Calculations on monoclinic Al4P6S18 (No. 5) with r²SCAN+rVV10 yield an upper limit of the energy barrier to polarisation reversal of 76.7 meV/atom, an upper limit on the depth of the polar energy well of 54.0 meV/atom, an upper bound on the ideal switching field of 99.3 MV/cm and an energy of the nonpolar reference structure relative to the polar phase of 54.0 meV/atom. Calculations on hexagonal NaSiBO4 (No. 173) with DFT (r2SCAN) yield an upper limit of the energy barrier to polarisation reversal of 387 meV/atom, an upper limit on the depth of the polar energy well of 111 meV/atom, an upper bound on the ideal switching field of 232 MV/cm and an energy of the nonpolar reference structure relative to the polar phase of 111 meV/atom.